{"compound": "fluorite CaF2", "system": "fluorine vacancy (VF)", "method": "r2SCAN, against HSE06's band edges", "donor depth below E_c [eV]": 2.01, "defect acceptor level above the valence band edge [eV]": 8.55, "depth of the deepest CTL from the closest band edge [eV]": 2.01}
{"compound": "Mg2ZnS3", "space_group": "Cc", "system": "arsenic substituting for sulfur (AsS)", "method": "r2SCAN, against HSE06's band edges", "donor depth below E_c [eV]": 3.08, "defect acceptor level above the valence band edge [eV]": 1.87, "depth of the deepest CTL from the closest band edge [eV]": 1.87}
{"compound": "In3GaO6", "space_group": "R-3", "system": "gold interstitial (Au_{i})", "method": "a hydrogen-like model (on r2SCAN's band mass)", "remark": "a hydrogen-like estimate", "donor depth below E_c [eV]": 0.02}
{"compound": "La3YO6", "space_group": "R-3", "system": "nickel interstitial (Ni_{i})", "method": "r2SCAN, against HSE06's band edges", "donor depth below E_c [eV]": 1.93, "depth of the deepest CTL from the closest band edge [eV]": 2.44, "defect acceptor level above the valence band edge [eV]": 4.83}
{"compound": "Mg2ZnO3", "space_group": "Cmc21", "system": "oxygen vacancy (VO)", "method": "r2SCAN, against HSE06's band edges", "donor depth below E_c [eV]": 2.02, "depth of the deepest CTL from the closest band edge [eV]": 2.12}
{"compound": "β-Si3N4", "system": "tantalum substituting for silicon (TaSi)", "method": "r2SCAN, against HSE06's band edges", "donor depth below E_c [eV]": 2.59, "defect acceptor level above the valence band edge [eV]": 4.37, "depth of the deepest CTL from the closest band edge [eV]": 2.59}